DFT results

formula, space group, case, functional, n(589 nm) with excitonic effects
NaCaIrH6, No. 129, -0.8% isotropic strain within the (001) plane, HSE06+BSE, 2.132